First-principles data

When Y₂OsAgC (P4/mmm) is calculated with GGA-PBEsol, the cell volume per atom is 18.8 Å³ per atom.

When Mg₅ZnSe₃Te₃ (P3m1) ((112̄0) plane strained biaxially by -1.5%) is calculated with BLYP, the cell volume per atom is 30.9 Å³ per atom.